First-principles data

* rhombohedral Cm6HfO12 [R-3, #148]: HSE06 calculated Eg (one spin channel) 5.61 eV
* monoclinic Tl2MgHgCl6 [P2_1/c, #14]: r2SCAN+rVV10 thallium 6s occupation number per atom 2.0, occupied Tl 6s band centre relative to the VBM -2.69 eV, thallium 6p occupation number per atom 0.7, mercury 5d occupation number per atom 10, occupied Hg 5d band centre relative to the VBM -5.52 eV, chlorine 3p occupation number per atom 5.6
* tetragonal Ca2NiIr3Sb4 [P-4m2, #115]: r2SCAN interband imaginary permittivity ε″ at 3 eV 7.2, interband imaginary permittivity ε″ at 5 eV 8.3
* monoclinic Fe2Ti2O7 [Cc, #9]: r2SCAN+U max. AM spin splitting 0.23 eV, mean altermagnetic band splitting 0.050 eV, E(lowest non-altermagnetic order) − E(lowest altermagnetic order) 16.5 meV per magnetic atom
* monoclinic Lu2Mo4O15 [P2_1/c, #14]: HSE06 calculated energy band gap 4.77 eV
* orthorhombic Zr2Rh3Ga9 [Cmcm, #63]: r2SCAN Fermi-level density of states 0.18 per eV per atom
* NiRhPt14 [Amm2]: r2SCAN atomic volume 15.1 Å³ per atom
* orthorhombic AgInSe2 [Pna2_1, #33]: r2SCAN+rVV10 shifted to the HSE06 gap calculated absorption onset relative to the band gap 0.07 eV, direct absorption edge (α = 10 μm⁻¹) 2.51 eV, 589 nm absorption coefficient due to k-conserving transitions 7.6 per μm, theoretical maximum power conversion efficiency of a 0.5 μm thick solar cell from direct absorption 30.0 %
* tetragonal IrCo2Ni2Al5(110) slab [P4mm, #99], 4.1 Å thick film: PBEsol+DMFT largest screened d-shell local moment in the paramagnetic phase 0.823 Bohr magnetons, largest instantaneous d-shell moment m_inst 1.514 Bohr magnetons, mass enhancement factor 2.415
* trigonal Mo2Se3S [P3m1, #156], sulfur on the molybdenum site, site at 0 0 0, multiplicity 1, Wyckoff letter a: r2SCAN+rVV10 with HSE06 band edges (remark: further charges may be stable) zero-phonon transition energy for hole capture by the q = -1 defect 0.71 eV, relaxation energy for hole capture in charge state -1 0.03 eV, emission peak energy for radiative hole capture in charge state -1 0.68 eV, emission linewidth at 300 K for hole capture by the -1 charge state 0.09 eV
* monoclinic NaUI4 [C2/m, #12]: r2SCAN+rVV10 average Bader charge of Na 0.86 e, average Bader charge of U 1.85 e, average Bader charge of I -0.68 e
* Ga2Al2N3As [Cmm2], on the lattice of Ga2Al2N3P: r2SCAN frequency of the lowest Γ-point optical mode (negative values denote imaginary frequencies) 141.2 cm^-1
* amorphous Sn0.5Zn0.34Al0.16Ox: r2SCAN+rVV10 (remark: a learned potential made the glass; this method failed its lab check; its conductivities tend to be low) kAF (T = 600 K) 0.920 W/(m·K)
* hexagonal Hf6CoAs2 [P-62m, #189]: r2SCAN interband imaginary permittivity ε″ at 0.5 eV 49, interband imaginary permittivity ε″ at 0.75 eV 36, interband imaginary permittivity ε″ at 1 eV 23, interband imaginary permittivity ε″ at 1.25 eV 25, interband imaginary permittivity ε″ at 1.5 eV 29, interband imaginary permittivity ε″ at 2 eV 22
* NbTa on amorphous HfO2: r2SCAN with HSE06 band edges (remark: a learned potential made the glass; doubtful) p-type Schottky barrier height 4.148 eV
* α-Al (100)/orthorhombic SrBi2Ta2O9 (100): r2SCAN+rVV10 with HSE06 band edges (remark: this method failed a lab check: a barrier's change between two metals on one substrate) n-type Schottky barrier height 0.11 eV, p-type Schottky barrier height 3.62 eV
* amorphous Si-Al-O-N (cation ratio Si:Al = 81:19, N/(N+O) = 0.5): r2SCAN+rVV10 (remark: a learned potential made the glass; this method failed its lab check; its conductivities tend to be low) kAF (T = 600 K) 1.50 W/(m·K)
* monoclinic SrCo3O(PO4)3 [P2_1/m, #11]: r2SCAN+U formation energy per atom -2.15 eV atom⁻¹
* cubic La3Ni3Sb4 [I-43d, #220]: r2SCAN ρ 7.69 g cm⁻³, energy above the lowest-energy combination of other phases 77 meV per atom, cohesive energy 4.50 eV atom⁻¹, density of states at the Fermi energy 0.95 per eV per atom
* amorphous As30Ge24Te46: r2SCAN+rVV10 (remark: a learned potential made the glass) harmonic phonon specific heat at 500 K 0.249 kJ/(kg K), harmonic phonon specific heat at 600 K 0.250 kJ/(kg K)
* hexagonal Sr2Mg17 [P6_3/mmc, #194]: r2SCAN (remark: metallic, and in good metals electrons carry most of the heat) Pugh's ratio B/G 1.44, longitudinal speed of sound 5.73 km/s, transverse speed of sound 3.44 km/s, average elastic wave velocity vm 3.80 km/s, TD 384 K, theoretical minimum κL 0.80 W/(m·K)
* HgZnS2 [I-42d]: r2SCAN formation energy per atom -0.59 eV atom⁻¹
* monoclinic TaSe2 [Pm, #6]: r2SCAN+rVV10 formation energy per atom -0.94 eV atom⁻¹
* triclinic C9H14Br4 [P-1, #2]: r2SCAN+rVV10 nearest-neighbour bond length d(C–H) 1.09 angstrom, C–C nearest-neighbor distance 1.51 angstrom, nearest-neighbour bond length d(C–Br) 1.96 angstrom